Within TM, Sr4AsP11 [P1] is found to have a cell volume of 366.2 Å³ and a number of formula units Z of 1.

Cu2Ga2STe3 [C2] was studied in r2SCAN, where its unit cell volume (16 atoms) equals 398.5 Å³ and its volume per atom equals 24.90 Å³.

Within PBEsol, tetragonal U3Si is found to have a conventional cell volume of 294.0 Å³, a number of atoms in the cell of 16 and a volume per atom of 18.38 Å³.

Within r2SCAN, Ba3GeO [Pnma] is found to have a unit cell volume of 621.0 Å³ and a number of atoms in the cell of 20.

Within r2SCAN, HfMo3N4 [P-6m2] is found to have a volume of the conventional unit cell of 83.29 Å³ and a number of atoms in the cell of 8.

Within MACE-MPA-0 (machine-learned potential), Sc2Mn2Ga2C [C2/m] is found to have a cell volume of 205.9 Å³ and a number of atoms in the cell of 14.

KLiAl2Se4 [I-4] was studied in HSEsol, where its cell volume V equals 410.6 Å³ and its number of atoms in the cell equals 16.

Within r2SCAN+rVV10, KAg2IBr8 [P-1] is found to have a unit cell volume (12 atoms) of 382.1 Å³ and a volume per atom of 31.84 Å³.

In2Ga2P3As [Amm2] was studied in r2SCAN, where its unit cell volume equals 376.1 Å³ and its number of formula units Z equals 2.

Within PBE+D3(BJ), Bi5SbTe9 [Cm] is found to have a cell volume of 1000 Å³, a number of atoms in the cell of 30 and a volume per atom of 33.34 Å³.

Within PET-MAD-S 1.6 (machine-learned potential), Pb2In [I4/mmm] is found to have a conventional cell volume of 178.6 Å³, a number of formula units Z of 2 and a volume per atom of 29.76 Å³.

LuYN2 [R-3m] was studied in HSEsol, where its unit-cell volume (hexagonal axes, Z = 3) equals 164.3 Å³.